Computed values

With r2SCAN+U, we obtain for Mn5(PO4)2(P2O7)2 (P21/c, #14) a magnetic moment of 0.6 μB per atom.
Calculations on Fe2CoAl5 (P4/mmm) with r²SCAN (remark: the magnetic order is undecided) yield a magnetic moment of 0.1 μB per atom.
Calculations on Y6CrIn2N3 (C2/m, #12) with r²SCAN yield a magnetic moment of 0.4 μB per atom.
With GGA-PBEsol, we obtain for Ca2MgCo2 (Immm, #71) (on the lattice of Ca2MgRh2) a magnetic moment of 0.3 μB per atom.